Al2AuTi in P4/mmm, #123 by HISS+SOC → cell volume 61.94 Å³, number of atoms in the cell 4
NiY in P2_1/m, #11 by HSEsol (remark: doubtful: it relaxed to a cell whose proportions differ from the given one's by over 8%) → cell volume V (4 atoms) 77.26 Å³
SnCeN in P4/nmm, #129 by r2SCAN meta-GGA → conventional cell volume (6 atoms) 135.5 Å³
Be2GeO4 in I-42d, #122 by HSE06 hybrid DFT → unit cell volume 241.9 Å³, number of atoms in the cell 28
VCr2BaO6 in C2/m, #12 by r2SCAN+U → volume of the unit cell 494.8 Å³, number of formula units Z 4
BiFeSbTe4 in R3m, #160 by rev-vdW-DF2 → volume of the conventional unit cell (hexagonal axes, Z = 3) 626.3 Å³
Ni7Sc4Si6 in Im-3m, #229 by DFT (PBE) → volume of the unit cell (34 atoms) 470.6 Å³
Ga2MgBr8 in C2/c, #15 by r2SCAN+rVV10 → volume of the conventional unit cell (44 atoms) 1328 Å³